{"formula": "tetragonal BaIrPdIn2", "sg": "P4/nmm", "xc": "r2SCAN", "energy above the hull (EAH) [meV/atom]": 40, "E_coh per atom [eV/atom]": 4.12, "electronic density of states at the Fermi level N(EF) [per eV per atom]": 0.57, "bare Sommerfeld coefficient [mJ/(mol K²)]": 6.75, "mass density [g cm⁻³]": 9.16, "SOC-corrected formation energy [eV/atom]": -0.502}
{"formula": "hexagonal Zr2Ni3Al", "sg": "P6_3/mmc", "xc": "r2SCAN", "energy above the hull (EAH) [meV/atom]": 57, "E_coh per atom [eV/atom]": 5.34, "electronic density of states at the Fermi level N(EF) [per eV per atom]": 0.77, "bare Sommerfeld coefficient [mJ/(mol K²)]": 10.86, "mass density [g cm⁻³]": 7.36}
{"formula": "trigonal Nb3W2Mo4", "sg": "P-3m1", "xc": "r2SCAN", "energy above the hull (EAH) [meV/atom]": 9, "E_coh per atom [eV/atom]": 6.52, "electronic density of states at the Fermi level N(EF) [per eV per atom]": 0.45, "bare Sommerfeld coefficient [mJ/(mol K²)]": 9.54, "mass density [g cm⁻³]": 11.63, "SOC-corrected formation energy [eV/atom]": -0.100}
{"formula": "MgZr3Zn4", "sg": "I4/mmm", "xc": "r2SCAN", "energy above the hull (EAH) [meV/atom]": 12, "E_coh per atom [eV/atom]": 3.37, "electronic density of states at the Fermi level N(EF) [per eV per atom]": 0.34, "bare Sommerfeld coefficient [mJ/(mol K²)]": 6.48, "mass density [g cm⁻³]": 6.49}
{"formula": "tetragonal SrNiBi2", "sg": "P4/nmm", "xc": "r2SCAN+rVV10", "energy above the hull (EAH) [meV/atom]": 84, "E_coh per atom [eV/atom]": 3.45, "electronic density of states at the Fermi level N(EF) [per eV per atom]": 0.63, "bare Sommerfeld coefficient [mJ/(mol K²)]": 5.92, "mass density [g cm⁻³]": 8.63, "SOC-corrected formation energy [eV/atom]": -0.447}
{"formula": "hexagonal HoCuIn", "sg": "P-62m", "xc": "r2SCAN", "energy above the hull (EAH) [meV/atom]": 0.0, "electronic density of states at the Fermi level N(EF) [per eV per atom]": 0.35, "bare Sommerfeld coefficient [mJ/(mol K²)]": 2.52, "mass density [g cm⁻³]": 9.28}
{"formula": "cubic Mn3Ga", "sg": "Fm-3m", "xc": "r2SCAN", "energy above the hull (EAH) [meV/atom]": 15, "E_coh per atom [eV/atom]": 3.29, "electronic density of states at the Fermi level N(EF) [per eV per atom]": 0.58, "bare Sommerfeld coefficient [mJ/(mol K²)]": 5.44, "mass density [g cm⁻³]": 6.67, "expt.": "Mn3Ga (tetragonal DO22, I4/mmm): Sommerfeld coefficient 19 mJ/(mol K²) (polycrystal, fit below 5 K, low-temperature specific heat); Mn3Ga (tetragonal, I4/mmm): density 7184 kg/m³ (300 K, from X-ray cell)"}
{"formula": "orthorhombic Mn2Ni5As3", "sg": "Cmc2_1", "xc": "r2SCAN", "energy above the hull (EAH) [meV/atom]": 62, "E_coh per atom [eV/atom]": 4.11, "electronic density of states at the Fermi level N(EF) [per eV per atom]": 0.52, "bare Sommerfeld coefficient [mJ/(mol K²)]": 12.3, "mass density [g cm⁻³]": 8.05}